Simulation summary

Formula  Space group  Method  Result
Hf2ZrNi2  P4/mbm  r2SCAN  absolute value of the nuclear quadrupole coupling constant of zirconium 32.7 MHz; max. NQR freq. (Zr) 9.81 MHz; electric field gradient Vzz at Ni -3.92 ×10²¹ V/m²; (Vxx − Vyy)/Vzz at the Ni site 0.99; absolute value of the nuclear quadrupole coupling constant of nickel 15.4 MHz; max. NQR freq. (Ni) 8.85 MHz
Zr14HfSc  Amm2, #38  r2SCAN  absolute value of the nuclear quadrupole coupling constant of hafnium 453 MHz; max. NQR freq. (Hf) 97.0 MHz
ZnPd2Sc2  Immm, #71  r2SCAN  absolute value of the nuclear quadrupole coupling constant of palladium 230 MHz; max. NQR freq. (Pd) 67.2 MHz; electric field gradient Vzz at Zn 8.37 ×10²¹ V/m²; (Vxx − Vyy)/Vzz at the Zn site 0.67; absolute value of the nuclear quadrupole coupling constant of zinc 24.7 MHz; max. NQR freq. (Zn) 6.90 MHz
BiTi6Sb  Amm2, #38  r2SCAN  absolute value of the nuclear quadrupole coupling constant of antimony 48.6 MHz; max. NQR freq. (Sb) 14.4 MHz
Cu3CsS2  P-3m1, #164  r²SCAN+rVV10  absolute value of the nuclear quadrupole coupling constant of copper 45.8 MHz; max. NQR freq. (Cu) 22.9 MHz; electric field gradient Vzz at S 2.13 ×10²¹ V/m²; (Vxx − Vyy)/Vzz at the S site 0.00; absolute value of the nuclear quadrupole coupling constant of sulfur 3.58 MHz; max. NQR freq. (S) 1.79 MHz
Ba4GeP4  P42/nmc  r²SCAN+rVV10  absolute value of the nuclear quadrupole coupling constant of germanium 1.47 MHz; max. NQR freq. (Ge) 0.245 MHz; electric field gradient Vzz at P 9.52 ×10²¹ V/m²; (Vxx − Vyy)/Vzz at the P site 0.27
BiGeSbO6  P312, #149  r2SCAN  absolute value of the nuclear quadrupole coupling constant of germanium 6.93 MHz; max. NQR freq. (Ge) 1.16 MHz; electric field gradient Vzz at Sb 5.52 ×10²¹ V/m²; (Vxx − Vyy)/Vzz at the Sb site 0.00; absolute value of the nuclear quadrupole coupling constant of antimony 72.4 MHz; max. NQR freq. (Sb) 21.7 MHz
SrCuSe2O6  C2/c, #15  r2SCAN  absolute value of the nuclear quadrupole coupling constant of copper 31.9 MHz; max. NQR freq. (Cu) 16.1 MHz; electric field gradient Vzz at Se -34.6 ×10²¹ V/m²; (Vxx − Vyy)/Vzz at the Se site 0.14
Cu2Cr2As3O  P4/nmm, #129  r²SCAN+rVV10  absolute value of the nuclear quadrupole coupling constant of oxygen 1.23 MHz; max. NQR freq. (O) 0.368 MHz
K3Rb4CsF8  R-3m, #166  r2SCAN  absolute value of the nuclear quadrupole coupling constant of potassium 1.24 MHz; max. NQR freq. (K) 0.622 MHz
Hf2CuNaSe5  Cmcm, #63  r2SCAN  absolute value of the nuclear quadrupole coupling constant of copper 4.53 MHz; max. NQR freq. (Cu) 2.27 MHz; electric field gradient Vzz at Hf 5.30 ×10²¹ V/m²; (Vxx − Vyy)/Vzz at the Hf site 0.73; absolute value of the nuclear quadrupole coupling constant of hafnium 432 MHz; max. NQR freq. (Hf) 87.2 MHz
Ga4ZrSc  Imm2, #44  r2SCAN  absolute value of the nuclear quadrupole coupling constant of zirconium 16.3 MHz; max. NQR freq. (Zr) 4.79 MHz
CsBa2Al2F11  I4/mmm  r2SCAN  absolute value of the nuclear quadrupole coupling constant of barium 4.61 MHz; max. NQR freq. (Ba) 2.30 MHz; electric field gradient Vzz at Al 0.89 ×10²¹ V/m²; (Vxx − Vyy)/Vzz at the Al site 0.00; absolute value of the nuclear quadrupole coupling constant of aluminum 3.15 MHz; max. NQR freq. (Al) 0.946 MHz
UHCl2  P63/mmc  r²SCAN+rVV10  absolute value of the nuclear quadrupole coupling constant of chlorine 1.21 MHz; max. NQR freq. (Cl) 0.624 MHz
Ti2MnCoRh2Ga2  P-4m2  r2SCAN  absolute value of the nuclear quadrupole coupling constant of manganese 1.85 MHz; max. NQR freq. (Mn) 0.554 MHz; electric field gradient Vzz at Co -0.12 ×10²¹ V/m²; (Vxx − Vyy)/Vzz at the Co site 0.00; absolute value of the nuclear quadrupole coupling constant of cobalt 1.20 MHz; max. NQR freq. (Co) 0.258 MHz
UNi4Zn  F-43m  r2SCAN  absolute value of the nuclear quadrupole coupling constant of zinc 0.958 MHz; max. NQR freq. (Zn) 0.287 MHz
MnBaS2  Pnma, #62  r²SCAN+rVV10  absolute value of the nuclear quadrupole coupling constant of manganese 12.6 MHz; max. NQR freq. (Mn) 3.56 MHz
La2GaSi2  Immm  r2SCAN  absolute value of the nuclear quadrupole coupling constant of gallium 34.8 MHz; max. NQR freq. (Ga) 17.4 MHz; electric field gradient Vzz at Si -3.68 ×10²¹ V/m²; (Vxx − Vyy)/Vzz at the Si site 0.66
Na2MnSiO7C  P21/m, #11  r²SCAN+U  absolute value of the nuclear quadrupole coupling constant of manganese 17.0 MHz; max. NQR freq. (Mn) 5.01 MHz; electric field gradient Vzz at Si -1.01 ×10²¹ V/m²; (Vxx − Vyy)/Vzz at the Si site 0.33; electric field gradient Vzz at C 2.81 ×10²¹ V/m²; (Vxx − Vyy)/Vzz at the C site 0.45
NiSbO4  I41md  r²SCAN+U  absolute value of the nuclear quadrupole coupling constant of antimony 100 MHz; max. NQR freq. (Sb) 28.3 MHz
Ni4MgAs2  P42/mnm, #136  r2SCAN  absolute value of the nuclear quadrupole coupling constant of nickel 6.30 MHz; max. NQR freq. (Ni) 3.21 MHz; electric field gradient Vzz at As 5.58 ×10²¹ V/m²; (Vxx − Vyy)/Vzz at the As site 0.48; absolute value of the nuclear quadrupole coupling constant of arsenic 41.9 MHz; max. NQR freq. (As) 21.8 MHz
Pd8ZrMg2  C2/m, #12  r2SCAN  absolute value of the nuclear quadrupole coupling constant of zirconium 3.85 MHz; max. NQR freq. (Zr) 1.03 MHz
ThLi2Rb2Te4  C2/m, #12  r²SCAN+rVV10  absolute value of the nuclear quadrupole coupling constant of lithium 0.028 MHz; max. NQR freq. (Li) 0.015 MHz; electric field gradient Vzz at Th 8.96 ×10²¹ V/m²; (Vxx − Vyy)/Vzz at the Th site 0.71; absolute value of the nuclear quadrupole coupling constant of thorium 674 MHz; max. NQR freq. (Th) 187 MHz
IrInCa2O6  P21/c, #14  r2SCAN  absolute value of the nuclear quadrupole coupling constant of indium 123 MHz; max. NQR freq. (In) 19.7 MHz